DFT results

[r2SCAN] RaMnH9 (space group P63/mmc): principal EFG component V_zz at the Ra site = -7.12 ×10²¹ V/m², η of the EFG at Ra = 0.00, principal EFG component V_zz at the Mn site = 0.51 ×10²¹ V/m², η of the EFG at Mn = 0.00, magnitude of the Mn quadrupole coupling constant = 4.11 MHz, maximum manganese nuclear quadrupole resonance (NQR) frequency = 1.23 MHz
[r2SCAN] Cu3MnS4 (space group Pmn21): principal EFG component V_zz at the Mn site = 2.13 ×10²¹ V/m², η of the EFG at Mn = 0.41, magnitude of the Mn quadrupole coupling constant = 17.0 MHz, maximum manganese nuclear quadrupole resonance (NQR) frequency = 4.94 MHz
[r2SCAN] tetragonal ScPd7As2 (space group I4/mmm): principal EFG component V_zz at the Sc site = -0.21 ×10²¹ V/m², η of the EFG at Sc = 0.00, magnitude of the Sc quadrupole coupling constant = 1.12 MHz, maximum scandium nuclear quadrupole resonance (NQR) frequency = 0.239 MHz, principal EFG component V_zz at the As site = 0.61 ×10²¹ V/m², η of the EFG at As = 0.00
[r2SCAN+U] orthorhombic ZnFeO(AsO4) (space group P212121): principal EFG component V_zz at the As site = 4.96 ×10²¹ V/m², η of the EFG at As = 0.93, magnitude of the As quadrupole coupling constant = 37.3 MHz, maximum arsenic nuclear quadrupole resonance (NQR) frequency = 21.1 MHz
[r2SCAN] MgFeGe (space group Pnma): principal EFG component V_zz at the Ge site = 5.47 ×10²¹ V/m², η of the EFG at Ge = 0.84, magnitude of the Ge quadrupole coupling constant = 25.9 MHz, maximum germanium nuclear quadrupole resonance (NQR) frequency = 4.06 MHz
[r2SCAN] tetragonal Ca2MgAu3Ga4 (space group P-4m2): principal EFG component V_zz at the Ca site = 1.80 ×10²¹ V/m², η of the EFG at Ca = 0.27, magnitude of the Ca quadrupole coupling constant = 1.77 MHz, maximum calcium nuclear quadrupole resonance (NQR) frequency = 0.377 MHz, principal EFG component V_zz at the Mg site = -0.55 ×10²¹ V/m², η of the EFG at Mg = 0.00
[r2SCAN] tetragonal SrMg2InSn (space group I4mm): principal EFG component V_zz at the Sn site = 7.25 ×10²¹ V/m², η of the EFG at Sn = 0.00
[r2SCAN+rVV10] LaBi2Cu2O4S2 (space group I4/mmm): principal EFG component V_zz at the La site = -14.6 ×10²¹ V/m², η of the EFG at La = 0.00, magnitude of the La quadrupole coupling constant = 72.7 MHz, maximum lanthanum nuclear quadrupole resonance (NQR) frequency = 15.6 MHz, principal EFG component V_zz at the Bi site = -19.7 ×10²¹ V/m², η of the EFG at Bi = 0.00
[r2SCAN] stannite Cu2FeSnS4: principal EFG component V_zz at the Sn site = 1.19 ×10²¹ V/m², η of the EFG at Sn = 0.11, principal EFG component V_zz at the S site = 10.5 ×10²¹ V/m², η of the EFG at S = 0.00, magnitude of the S quadrupole coupling constant = 17.6 MHz, maximum sulfur nuclear quadrupole resonance (NQR) frequency = 8.82 MHz
[r2SCAN] tetragonal Ca6AgIn (space group I4/mmm): principal EFG component V_zz at the Ag site = 0.60 ×10²¹ V/m², η of the EFG at Ag = 0.00, principal EFG component V_zz at the In site = 0.54 ×10²¹ V/m², η of the EFG at In = 0.00, magnitude of the In quadrupole coupling constant = 10.0 MHz, maximum indium nuclear quadrupole resonance (NQR) frequency = 1.67 MHz
[r2SCAN] hexagonal Sc2CrAl3 (space group P63/mmc): principal EFG component V_zz at the Sc site = 1.45 ×10²¹ V/m², η of the EFG at Sc = 0.00, magnitude of the Sc quadrupole coupling constant = 7.73 MHz, maximum scandium nuclear quadrupole resonance (NQR) frequency = 1.66 MHz, principal EFG component V_zz at the Cr site = 0.85 ×10²¹ V/m², η of the EFG at Cr = 0.00
[r2SCAN] tetragonal Ni8P (space group I4/mmm): principal EFG component V_zz at the P site = -0.02 ×10²¹ V/m²